Computed values

[PET-OMat-S+D3(BJ) (machine-learned potential)] MgAl2Se2Te2 in C2: unit cell volume (Z = 2) = 393.0 Å³
[DFT (r2SCAN)] NaAgAlF6 in P42nm: unit cell volume = 223.0 Å³, number of formula units Z = 2, volume per atom = 12.39 Å³
[DFT-PBEsol] Fe4RhCo3 in P4/mmm: cell volume (8 atoms) = 92.28 Å³
[r2SCAN+rVV10] Gd2SeBr2 in R-3m: volume of the unit cell (hexagonal axes, Z = 3) = 422.4 Å³
[hybrid DFT (HSE06)] AgV2Ga4 in I4/mmm: unit cell volume (14 atoms) = 218.7 Å³, volume per atom = 15.62 Å³
[DFT (r2SCAN)] YGa6 in P4/nbm: volume of the unit cell = 264.3 Å³, number of formula units Z = 2
[DFT (r2SCAN)] ScVCo in Imma: unit cell volume (12 atoms) = 176.9 Å³
[PET-OMat-S (machine-learned potential)] MgCdSnS3 in Cm: unit cell volume = 255.7 Å³, number of formula units Z = 2
[DFT (r2SCAN)] ZnAu(CN)3 in Aem2: volume of the unit cell = 599.0 Å³, number of formula units Z = 4
[r2SCAN+rVV10] Rh2RuTe6 in Cm: volume of the unit cell = 426.8 Å³, number of atoms in the cell = 18
[PET-OMat-S (machine-learned potential)] NbTaAl in Imma: volume of the conventional unit cell = 213.4 Å³, number of atoms in the cell = 12, volume per atom = 17.79 Å³
[PET-OMAD-S (machine-learned potential)] ZrTaSi2 in Pmmm: unit cell volume (4 atoms) = 65.77 Å³
[HSE06+D3] Li2H6PtO6 in P-3: unit-cell volume (15 atoms) = 109.1 Å³, volume per atom = 7.271 Å³
[r2SCAN+rVV10] V2O5 (vanadia) in C2/m: cell volume (28 atoms) = 355.3 Å³
[DFT (r2SCAN)] Li4Ga3Si3O12Br sodalite: volume of the unit cell = 625.1 Å³, number of atoms in the cell = 46
[HSEsol+SOC] CoTi2Te4 in C2/m: unit cell volume = 297.4 Å³, number of formula units Z = 2, volume per atom = 21.24 Å³